compound, symmetry, theory, remark, result
trigonal Mn3Se2Te, P3m1, DFT-PBEsol, -, unit cell volume (12 atoms) 272.8 Å³; volume per atom 22.73 Å³
hexagonal Ca3Ag3SbPAs, P-6, PET-OMAD-S+D3(BJ) (machine-learned potential), -, unit cell volume 180.8 Å³; number of atoms in the cell 9
triclinic Ac2MnFeO6, P-1, DFT-HSE06, -, unit cell volume 125.8 Å³; number of formula units Z 1; volume per atom 12.58 Å³
monoclinic Cs3Hg4, C2/m, r2SCAN+rVV10, -, unit cell volume (Z = 2) 583.9 Å³; volume per atom 41.71 Å³
trigonal MgCdBe2Se4, P3m1, DFT-PBEsol, -, unit cell volume 173.9 Å³; number of formula units Z 1; volume per atom 21.74 Å³
cubic ZrPdNiSn, F-43m, DFT-PBEsol, -, unit cell volume (16 atoms) 262.7 Å³
orthorhombic selenium dibromide (SeBr2), Pbcn, r2SCAN+rVV10, -, unit cell volume (12 atoms) 352.4 Å³
cubic K4I3Br, Pm-3m, DFT-PBE, -, unit cell volume (8 atoms) 354.2 Å³
trigonal WBSe3, P-3m1, rev-vdW-DF2, -, unit cell volume (Z = 2) 188.3 Å³
monoclinic Ti3Te2Se2, C2/m, DFT-r2SCAN, -, unit cell volume 312.9 Å³; number of formula units Z 2
UAgCu4, F-43m, PET-OMat-S (machine-learned potential), not the ground state, unit cell volume (Z = 4) 365.2 Å³
zinc-blende ZnSe, F-43m, DFT-PBE, -, unit cell volume (8 atoms) 188.3 Å³
C4H20Cl6Ir2O6, P-1, MACE-MPA-0+D3(BJ) (machine-learned potential), -, unit cell volume 430.9 Å³; number of formula units Z 1; volume per atom 11.34 Å³
hcp copper, -, DFT-PBE, -, unit cell volume 23.82 Å³; number of atoms in the cell 2
monoclinic RbCrTiV2O8, Cm, r2SCAN+U, -, unit cell volume (26 atoms) 298.0 Å³; volume per atom 11.46 Å³
monoclinic Ba2CrO4, P21/c, r2SCAN+U, -, unit cell volume 476.8 Å³; number of atoms in the cell 28